DFT results

Task: estimate the DFT (r2SCAN) result for Rh3Sn (I4/mmm).
Answer: Rh-4d N(E_F) per eV per Rh atom 1.07, Sn-5s N(E_F) per eV per Sn atom 0.042 and Sn-5p N(E_F) per eV per Sn atom 0.15

Task: estimate the DFT (r2SCAN) result for indium mononitride (InN) (Pnma).
Answer: calculated band gap 0.00 eV
Experiment gives InN (P63mc) a band gap of 0.7 eV (300 K, direct).

Q: What does r²SCAN+rVV10 give for monoclinic HfO₂(111̄) on top of wurtz-stannite AgCd₂GaS₄(100), fit 2?
A: The W_sep is 0.771 J m-2, the minimum atom–atom distance between film and substrate is 1.86 Å and the interface dipole is -0.700 eV.

Q: What does Boltzmann equation in r²SCAN give for BaCuLaTe₃ (Pnma) (temperature: 300)?
A: The κ_l,avg at room temperature (r²SCAN) is 1.03 W m-1 K-1, the lowest directional κ_L at room temperature (r2SCAN, phonon BTE) is 0.85 W m-1 K-1, the ratio of maximum to minimum directional lattice thermal conductivity at room temperature from the Boltzmann transport equation with the r2SCAN functional is 1.54, the mean phonon Γ/ω at room temperature (r2SCAN BTE) is 3.05 % and the fraction of the phonon thermal conductivity carried by interband tunneling at room temperature (r2SCAN BTE) is 17.21 %.